With G0W0@r2SCAN, we obtain for Ni2Se3 (No. 163) an inelastic mean free path (IMFP) of 5 eV electrons from G₀W₀ of 1.5 nm, a hot-hole lifetime at 2 eV (G0W0) of 4.6 fs and a G0W0 hole inelastic mean free path at 2 eV of 0.4 nm.